DFT results

| Formula | Space group | System | Theory | Remark | Result |
|---|---|---|---|---|---|
| PbMgSSe | R3m | P = 4 GPa | HSE | - | calculated energy gap 0.32 eV |
| CsRbMnBr₄ | P2₁/m | - | r²SCAN+U+rVV10 | - | largest spin magnetic moment in an atom-centered sphere 4.38 μB |
| TlTbCdCl₆ | P-31c | - | HSE | 4f levels left out | calculated direct band gap 4.65 eV; calculated band gap with SOC 4.61 eV; calculated spin-orbit-corrected direct band-gap energy 4.61 eV |
| NiGeTe | Pmn2₁ | - | r²SCAN | - | single-crystal elastic constant C44 70.5 GPa; single-crystal elastic constant C55 44.4 GPa; single-crystal elastic constant C66 65.2 GPa |
| Li2MnCrO4 | C2/c | - | r²SCAN+U | - | net magnetic moment μ 0.00 μB per atom |
| Mg₂ZnF₆ | Pnnm | p-type conduction | r²SCAN + spin-orbit coupling | The holes are so heavy that they may hop rather than move in bands, which the calculation assumes | S (600 K, doping 1e+18 cm⁻³) 839 μV K⁻¹; S (600 K, doping 1e+19 cm⁻³) 640 μV K⁻¹; S (600 K, doping 1e+20 cm⁻³) 442 μV K⁻¹; S (600 K, doping 1e+21 cm⁻³) 241 μV K⁻¹ |
| C14H6AgN7O3 | Cm | - | r²SCAN+rVV10 | - | formation energy from the elements 0.14 eV atom⁻¹ |
| Tl₃Ce₂BiSe₆ | C2/m | - | r²SCAN+rVV10 | - | calculated direct band gap 0.52 eV; calculated band gap with SOC 0.12 eV |
| Ta₃Rh₂Ir | P4/mmm | - | r²SCAN | - | single-crystal elastic constant C11 430 GPa; single-crystal elastic constant C12 163 GPa; single-crystal elastic constant C13 198 GPa; single-crystal elastic constant C33 445 GPa; single-crystal elastic constant C44 120 GPa; single-crystal elastic constant C66 40.0 GPa |
| corundum aluminum(III) oxide | - | diffusion of interstitial C, q = +4 | CCSD(T) embedded in RPA+ | r2SCAN's barrier changed by +0.65 eV from the smaller supercell to the larger, so it may not be converged in the cell's size; r2SCAN's value in the smaller cell, where this and the later corrections are taken, differs from the larger cell's by 0.65 eV; this method missed its lab check | barrier to long-range migration in 3D 4.10 eV |
| Ni6ZnSn | P-6m2 | - | MACE-MPA-0 (machine-learned potential) | - | modulus of rigidity (Hill average) 66.04 GPa; modulus of elasticity (Hill average) 174.8 GPa; c11 258.5 GPa; c12 131.1 GPa; c13 104.9 GPa; c33 289.8 GPa |
| VRu₂Ir₆ | C2/m | ruthenium-99 Mössbauer spectra | r²SCAN | - | Ru IS vs. Ru metal -0.10 mm/s; Ru quadrupole coupling constant 0.14 mm/s; electric field gradient V_zz at Ru 1.78 ×10²¹ V/m²; ruthenium electric field gradient (EFG) asymmetry parameter 0.89 |
| Ca₃AuSn₂ | P4/mmm | - | r²SCAN | - | imaginary part of the interband dielectric function at 3 eV 7.7; imaginary part of the interband dielectric function at 5 eV 5.5 |
| TiBO3 | C2/c | - | HSE | - | calculated energy gap 2.57 eV |
| Ba₂TaO₄ | I4/mmm | - | r²SCAN | - | optical absorption per unit volume of a small spherical particle in water between 400 and 700 nm 5.0 μm²/μm³; optical absorption per unit volume of a small spherical particle in water between 700 and 1350 nm 38 μm²/μm³ |
| Cd₄ZnTe₅ | Cm | V_Cd (q = 0) (site 4 of 4), 30-atom supercell, referenced to the pure elements | r²SCAN | doubtful | formation energy 2.82 eV |